DFT results

Compound  Symmetry  Theory  Result
HfNi4Ga  Cmmm  BEEF-vdW  volume of the unit cell 160.8 Å³; number of atoms in the cell 12; volume per atom 13.40 Å³
Sr₃Rh₇Ga₂  R3̄m  r2SCAN  volume of the unit cell (hexagonal axes) 655.2 Å³; number of formula units Z 3
InGaSeS  P-3m1  r²SCAN+rVV10  volume of the unit cell 204.1 Å³; number of formula units Z 2
Ag₇AsS₆  P2₁3  OFR2  volume of the unit cell 1127 Å³; number of atoms in the cell 56
MgCdZn₂S₄  I4̄2m  r2SCAN  volume of the unit cell 346.9 Å³; number of atoms in the cell 16; volume per atom 21.68 Å³
RbAgTe  P6₃/mmc  HSE06  volume of the unit cell 211.1 Å³; number of atoms in the cell 6
La4NiSnSb3  Immm  r2SCAN  volume of the unit cell (Z = 4) 1147 Å³
Li₅BS₄  Pmmn  r2SCAN  volume of the unit cell (Z = 2) 322.4 Å³
YIrGe₂  Immm  r2SCAN  volume of the unit cell 606.1 Å³; number of atoms in the cell 32
L-antimony(III) oxide fluoride  -  r²SCAN+rVV10  volume of the unit cell 193.4 Å³; number of formula units Z 4
CeSBr₃  C2/m  r²SCAN+U  volume of the unit cell (20 atoms) 620.2 Å³
Ni3Co  P63/mmc  EAM (force field)  volume of the unit cell (Z = 2) 88.09 Å³
In3AlN2As2  Pm  PBEsol  volume of the unit cell (8 atoms) 176.9 Å³
Ta₃VW₄  P4/mmm  LAK  volume of the unit cell 134.3 Å³; number of atoms in the cell 8
Cu₂HgSiS₃Se  Cm  HSE06  volume of the unit cell (16 atoms) 324.2 Å³; volume per atom 20.26 Å³
HP-Bi2O3  P31c  r2SCAN  volume of the unit cell (20 atoms) 320.8 Å³